DFT results

We ran DFT-PBEsol on Ag4Au2TaNbSe3S5 (Pm, No. 6) and found that its longitudinal speed of sound in a polycrystal is 2.980 km/s, its transverse speed of sound in a polycrystal is 1.622 km/s and its elastic Debye temperature is 180.7 K.
We ran DFT-r2SCAN on the (010) surface of Pb5SSe3Te (Cm, No. 8) (slab thickness = 4.3 Å) and found that its surface electron affinity is 3.12 eV.
When Sc2Pd5Ag (Pbam, No. 55) is calculated with DFT-r2SCAN, the states at the Fermi level is 0.21 per eV per atom.
We ran DFT-r2SCAN on Ti2NbBi (P4/mmm) and found that its net magnetic moment is 0.00 μB/atom.
We ran PET-OMat-S (machine-learned potential) on Zn4CuSi (P4/mmm, No. 123) and found that its elastic constant C44 is 16.84 GPa, its Poisson's ratio (Hill average) is 0.405, its longitudinal speed of sound in a polycrystal is 3.852 km/s, its transverse speed of sound in a polycrystal is 1.538 km/s and its elastic Debye temperature is 203.6 K.
We ran DFT-r2SCAN on LiGa (Fd-3m, No. 227) (remark: metallic, and in good metals electrons carry most of the heat) and found that its electronic thermal conductivity by Wiedemann Franz at 300 K (PBEsol) is 19 W/(m K), its bulk over shear modulus is 1.16, its longitudinal sound speed is 5.04 km/s, its transverse sound speed is 3.19 km/s, its mean sound speed is 3.51 km/s, its Debye temperature is 426 K and its minimum lattice thermal conductivity is 1.1 W/(m K).
We ran r2SCAN+rVV10 shifted to the HSE06 gap on In2ZrBr6 (P4/mnc, No. 128) and found that its onset of direct absorption at 1 per μm is 3.16 eV, its calculated onset above band gap is 0.25 eV, its onset of direct absorption at 10 per μm is 3.36 eV, its direct absorption at 589 nm is 0.00 per μm and its efficiency of an ideal solar cell 0.5 μm thick by direct absorption is 3.7 %.
When BaSrAgBi (F-43m, No. 216) (+4.5% biaxial strain in (111), no Poisson relaxation) is calculated with DFT-r2SCAN, the lowest optical phonon at the zone centre (negative if imaginary) is 37.61 cm⁻¹.
We ran mBEEF on Na2N3Br (P4/mbm, No. 127) (remark: doubtful) and found that its hole mass (harmonic mean over directions) is 1.404 m_e.
We ran r2SCAN shifted to the HSE06 gap on In2SnTeO8 (Cmmm, No. 65) and found that its refractive index at long wavelengths is 1.96, its electronic permittivity is 3.83, its refractive index at 589 nm is 2.01, its birefringence at long wavelengths is 0.099, its birefringence at 589 nm is 0.091 and its onset of direct absorption at 1 per μm is 3.17 eV.
When TbPdGa (Pnma, No. 62) is calculated with DFT-r2SCAN, the superconducting gap without 4f moments is 0.18 meV, the gap spread without 4f moments is 30 %, the London penetration depth without 4f moments is 66 nm, the coherence length without 4f moments is 330 nm, the Sommerfeld coefficient with phonon enhancement is 5.9 mJ/(K² mol of formula units) and the states of both spins at Fermi level is 0.53 per eV per atom.
We ran r2SCAN with HSE06 band edges on the N(Se) defect in rock-salt magnesium selenide (Fm-3m, No. 225) (remark: further charges may be stable) and found that its transition level above valence band (0/-1) is 0.51 eV and its transition level below conduction band (0/-1) is 2.14 eV.